Al4Ni3Pd (P4/mmm) was studied in DFT (PBEsol), where its conventional cell volume (8 atoms) equals 98.71 Å³.
Sr3SiS (Pm-3m) was studied in CAM-B3LYP, where its conventional cell volume equals 173.6 Å³ and its number of atoms in the cell equals 5.